First-principles data

At the r2SCAN+U level, La$_{4}$MgMo$_{2}$O$_{12}$ (P$\bar{1}$) shows a total spin moment per formula unit of 0.00 μB.
According to DFT-r2SCAN, U$_{2}$Pd$_{2}$In (P4/mbm) (remark: other calculations of this phase find no net moment) has a magnetic moment of 5.19 μB per formula unit.